BiY4LaO10 in P-1, triclinic, ISPIN = 1 / r2SCAN+rVV10 / density: 6.19 g/cm³ / cohesive energy: 6.58 eV/atom